Simulation summary

compound & symmetry & theory & result \\
\hline
Ta6Nb5Au & Immm & r2SCAN & convex hull distance ΔE_hull 35 meV atom⁻¹; crystal binding energy relative to isolated atoms 6.97 eV atom⁻¹; D(EF) 1.00 per eV per atom; Sommerfeld constant without mass enhancement 28.2 mJ/(mol K²); density ρ 13.48 g/cc; formation energy E_f calculated with spin–orbit coupling (SOC) -0.037 eV atom⁻¹ \\
InCd2CuSe4 & Cm & r²SCAN+rVV10 & convex hull distance ΔE_hull 28 meV atom⁻¹; crystal binding energy relative to isolated atoms 3.13 eV atom⁻¹; D(EF) 0.005 per eV per atom; Sommerfeld constant without mass enhancement 0.096 mJ/(mol K²); density ρ 5.69 g/cc \\
Ni8Mg & I4/mmm & r2SCAN & convex hull distance ΔE_hull 60 meV atom⁻¹; crystal binding energy relative to isolated atoms 4.32 eV atom⁻¹; D(EF) 1.03 per eV per atom; Sommerfeld constant without mass enhancement 21.87 mJ/(mol K²); density ρ 8.25 g/cc \\
AlRu4Hf3 & R-3m & r2SCAN & convex hull distance ΔE_hull 0.0 meV atom⁻¹; crystal binding energy relative to isolated atoms 6.83 eV atom⁻¹; D(EF) 0.37 per eV per atom; Sommerfeld constant without mass enhancement 7.04 mJ/(mol K²); density ρ 12.56 g/cc; formation energy E_f calculated with spin–orbit coupling (SOC) -0.856 eV atom⁻¹ \\
Pb3Zr5O & P63/mcm & r2SCAN & convex hull distance ΔE_hull 39 meV atom⁻¹; crystal binding energy relative to isolated atoms 5.32 eV atom⁻¹; D(EF) 0.60 per eV per atom; Sommerfeld constant without mass enhancement 12.78 mJ/(mol K²); density ρ 9.84 g/cc; formation energy E_f calculated with spin–orbit coupling (SOC) -0.918 eV atom⁻¹ \\
Ga2Ca2Sr & P4/mbm & r2SCAN & convex hull distance ΔE_hull 82 meV atom⁻¹; crystal binding energy relative to isolated atoms 2.69 eV atom⁻¹; D(EF) 0.60 per eV per atom; Sommerfeld constant without mass enhancement 7.05 mJ/(mol K²); density ρ 3.40 g/cc \\
RuMnSb6 & C2/m & r²SCAN+rVV10 & convex hull distance ΔE_hull 15 meV atom⁻¹; crystal binding energy relative to isolated atoms 3.52 eV atom⁻¹; D(EF) 0.03 per eV per atom; Sommerfeld constant without mass enhancement 0.64 mJ/(mol K²); density ρ 7.16 g/cc; formation energy E_f calculated with spin–orbit coupling (SOC) -0.153 eV atom⁻¹ \\
Ir12LaB6 & R-3m & r2SCAN & convex hull distance ΔE_hull 55 meV atom⁻¹; crystal binding energy relative to isolated atoms 7.00 eV atom⁻¹; D(EF) 0.72 per eV per atom; Sommerfeld constant without mass enhancement 32.1 mJ/(mol K²); density ρ 16.86 g/cc; formation energy E_f calculated with spin–orbit coupling (SOC) -0.320 eV atom⁻¹ \\